At the GFN1-xTB (tight binding) level, hexagonal MoNbS4 in P-6m2, #187 shows a unit cell volume (Z = 1) of 102.3 Å³.
At the DFT-PBEsol level, tetragonal Zn4Sb2S in P4/mmm, #123 shows a cell volume V of 154.9 Å³, a number of atoms in the cell of 7 and a volume per atom of 22.14 Å³.
According to DFT-r2SCAN, KLi3TiS4 in P-43m has a cell volume of 227.6 Å³ and a number of formula units Z of 1.
According to DFT-PBEsol, rock-salt ThC in Fm-3m has a unit cell volume (Z = 4) of 148.8 Å³.
According to BEEF-vdW, tetragonal Al4CuTi5 in P4/mmm, #123 has a conventional cell volume of 158.3 Å³ and a number of formula units Z of 1.
At the rigid-ion Morse (force field) level, orthorhombic Ba2SiO4 in Pnma, #62 shows a cell volume of 462.2 Å³, a number of atoms in the cell of 28 and a volume per atom of 16.51 Å³.
According to SevenNet-l3i5 (machine-learned potential), rhombohedral SnCdPb2S4 in R-3m, #166 has a unit-cell volume (hexagonal axes) of 597.8 Å³ and a number of formula units Z of 3.
At the DFT-r2SCAN level, triclinic MoAl2O6 in P1, #1 shows a unit-cell volume (9 atoms) of 128.7 Å³ and a volume per atom of 14.30 Å³.